DFT results

K2YBiS4 (P2/m) | mBEEF | unit cell volume (8 atoms) 215.3 Å³